First-principles data

* ZrNiIrIn (F-43m): r2SCAN bulk modulus B 179 GPa
* Al5PAs4 (R3m): PET-OMAD-S+D3(BJ) (machine-learned potential) bulk modulus B 76 GPa
* hexagonal LaIrNi (P6̄m2): PBEsol bulk modulus B 125 GPa
* trigonal Ni₉Ir₂Zn (P3̄m1): r2SCAN bulk modulus B 225 GPa
* trigonal Al₃CoNi (P3m1): PET-OMat-S (machine-learned potential) bulk modulus B 135 GPa
* hexagonal manganous oxide (MnO) (P6₃/mmc): r2SCAN+U bulk modulus B 131 GPa [experimental value: MnO (Fm-3m): bulk modulus = 146.7 GPa (300 K, isothermal, from adiabatic modulus)]
* ZnTaO3 (P-31m): r2SCAN bulk modulus B 90 GPa
* hexagonal lanthanum dialuminide (LaAl₂) (P6₃/mmc): r2SCAN bulk modulus B 69 GPa [experimental value: LaAl2 (Fd-3m): bulk modulus = 69 GPa]
* orthorhombic ScCrO₄ (Cmm2): r2SCAN+U bulk modulus B 149 GPa
* orthorhombic Y₂PdPt (Pmn2₁): r2SCAN bulk modulus B 100 GPa
* trigonal Sn₇Ge₃PbSi (P3m1): PBEsol bulk modulus B 47 GPa
* tetragonal Ba₃Ir₅O₁₅ (P4/mbm): r2SCAN bulk modulus B 195 GPa